Compound; Space group; System; Method; Average volume per atom [Å³/atom]
Ni₂PtP; Cmcm; -; r2SCAN; 12
Cu₂CdSiSeS₃; Cm; -; r2SCAN+rVV10; 20
Th₅Fe₁₉P₁₂; C2/m; -; r2SCAN; 14
PuTc₄As₂; Cmmm; -; r2SCAN; 17
YPt6Sn; P4/mmm; -; r2SCAN; 17
Ruddlesden-Popper Ba₄Zr₃S₁₀; I4/mmm; +3% uniaxial deformation along [110]; CHGNet 0.3.0 (machine-learned potential); 27
MgAg2SiS4; P-42m; -; r2SCAN; 22
Ca₂Pt₄ZnAl₃; P4̄m2; -; r2SCAN; 18
Ca2Pd3Au9; C222; -; r2SCAN; 19
SnSbAs; P3m1; -; r2SCAN+rVV10; 25
PtHfTe4; Pmn21; -; r2SCAN+D4; 30
Li2V2Si2O9; Pbcn; -; r2SCAN+U; 10
Zr₂NiP; P2₁/m; -; r2SCAN; 17
WMo2; P-1; -; PBEsol; 15
IrPt₂Au; P4/mmm; -; r2SCAN; 16
cubic YOH; F4̄3m; -; LDA; 12